Computed values

## cubic Tb3Fe5O12 (Ia-3d)
r2SCANh results
remark: 4f moments left out
spin moment at the Fe site: 3.97 μ_B

## FeOCl (Pmmn)
BLYP results
remark: it relaxed far from the starting structure
spin moment at the Fe site: 3.40 μ_B